First-principles data

Task: estimate the r2SCAN+U result for rhombohedral Mg₂TaMoO₆ (R3) (600 K).
Answer: phonon thermal conductivity 4.3 W/m·K, k_L (no isotope scattering) 4.3 W/m·K, lattice thermal conductivity including grain-boundary scattering (100 nm grains) 3.1 W/m·K, thermal diffusivity α (lattice only) 1.2 mm²/s, C_V per unit volume 3.45 MJ/(m³ K) and heat-capacity-weighted mean anharmonic linewidth relative to frequency (%) 3.9

Q: What does r2SCAN give for trigonal BaZnBe₂(BO₃)₂F₂ (P3̄) (600 K)?
A: The κ_L along a is 3.6 W/m·K, the κ_ph ∥ b is 3.6 W/m·K and the lattice part of the thermal conductivity along c is 1.4 W/m·K.

Task: estimate the r2SCAN+U result for rhombohedral SrLa₃Mn₃CrO₁₂ (R3) (300 K).
Answer: phonon thermal conductivity 2.1 W/m·K, k_L (no isotope scattering) 2.1 W/m·K, lattice thermal conductivity including grain-boundary scattering (100 nm grains) 2.0 W/m·K, thermal diffusivity α (lattice only) 0.74 mm²/s, C_V per unit volume 2.85 MJ/(m³ K) and heat-capacity-weighted mean anharmonic linewidth relative to frequency (%) 3.2

Q: What does r2SCAN+U give for orthorhombic Sr₄FePtO₈ (Cmmm) (300 K)?
A: The phonon thermal conductivity is 3.0 W/m·K, the k_L (no isotope scattering) is 3.0 W/m·K, the lattice thermal conductivity including grain-boundary scattering (100 nm grains) is 2.3 W/m·K, the thermal diffusivity α (lattice only) is 1.2 mm²/s, the C_V per unit volume is 2.56 MJ/(m³ K) and the heat-capacity-weighted mean anharmonic linewidth relative to frequency (%) is 4.9.

Task: estimate the r2SCAN+U+rVV10 result for CsCoCl3 (P63/mmc) (at 300 K).
Answer: κ_L along a 0.95 W/m·K, κ_ph ∥ b 0.95 W/m·K and lattice part of the thermal conductivity along c 3.0 W/m·K

Task: estimate the r2SCAN result for orthorhombic Ga₂SeS₂ (Imm2) (300 K).
Answer: κ_L along a 18 W/m·K, κ_ph ∥ b 8.1 W/m·K and lattice part of the thermal conductivity along c 6.2 W/m·K

Q: What does r2SCAN give for orthorhombic ordered Cd₀.₅Zn₀.₅O (Pmn2₁) (300 K)?
A: The κ_L along a is 13 W/m·K, the κ_ph ∥ b is 9.0 W/m·K and the lattice part of the thermal conductivity along c is 8.7 W/m·K.

Q: What does r2SCAN give for Ge3SiO8 (P3221) (at 600 K)?
A: The phonon thermal conductivity is 2.8 W/m·K, the k_L (no isotope scattering) is 2.8 W/m·K, the lattice thermal conductivity including grain-boundary scattering (100 nm grains) is 2.2 W/m·K, the thermal diffusivity α (lattice only) is 1.0 mm²/s, the C_V per unit volume is 2.72 MJ/(m³ K) and the heat-capacity-weighted mean anharmonic linewidth relative to frequency (%) is 3.9.

Q: What does r2SCAN+rVV10 give for monoclinic Cu₂CdGeTeSe₃ (Cm) (300 K)?
A: The κ_L along a is 3.8 W/m·K, the κ_ph ∥ b is 4.0 W/m·K and the lattice part of the thermal conductivity along c is 3.5 W/m·K.

Q: What does r2SCAN give for monoclinic Sr₂PtRuO₆ (C2/m) (300 K)?
A: The κ_L along a is 4.0 W/m·K, the κ_ph ∥ b is 5.5 W/m·K and the lattice part of the thermal conductivity along c is 7.0 W/m·K.

Q: What does r2SCAN+rVV10 give for monoclinic Sr₂Hf₃S₈ (C2/m) (300 K)?
A: The phonon thermal conductivity is 3.5 W/m·K, the k_L (no isotope scattering) is 3.6 W/m·K, the lattice thermal conductivity including grain-boundary scattering (100 nm grains) is 2.1 W/m·K, the thermal diffusivity α (lattice only) is 2.3 mm²/s, the C_V per unit volume is 1.51 MJ/(m³ K) and the heat-capacity-weighted mean anharmonic linewidth relative to frequency (%) is 2.0.

Q: What does r2SCAN+rVV10 give for rhombohedral NaLa₆OsI₁₂ (R3̄) (300 K)?
A: The phonon thermal conductivity is 0.55 W/m·K, the k_L (no isotope scattering) is 0.55 W/m·K, the lattice thermal conductivity including grain-boundary scattering (100 nm grains) is 0.41 W/m·K, the thermal diffusivity α (lattice only) is 0.55 mm²/s, the C_V per unit volume is 0.99 MJ/(m³ K) and the heat-capacity-weighted mean anharmonic linewidth relative to frequency (%) is 3.0.

Task: estimate the r2SCAN result for orthorhombic Cu₂ZnSnSe₂S₂ (Fmm2) (300 K).
Answer: κ_L along a 7.2 W/m·K, κ_ph ∥ b 8.1 W/m·K and lattice part of the thermal conductivity along c 6.2 W/m·K

Q: What does r2SCAN give for tetragonal CaHfV₂O₈ (I4̄m2) (600 K)?
A: The κ_L along a is 2.5 W/m·K, the κ_ph ∥ b is 2.5 W/m·K and the lattice part of the thermal conductivity along c is 3.0 W/m·K.

Task: estimate the r2SCAN result for orthorhombic BaSrPdF₆ (Aea2) (300 K).
Answer: κ_L along a 1.3 W/m·K, κ_ph ∥ b 1.4 W/m·K and lattice part of the thermal conductivity along c 1.2 W/m·K

Task: estimate the r2SCAN+U result for CaMnF6 (R-3) (at 300 K).
Answer: κ_L along a 1.4 W/m·K, κ_ph ∥ b 1.4 W/m·K and lattice part of the thermal conductivity along c 2.0 W/m·K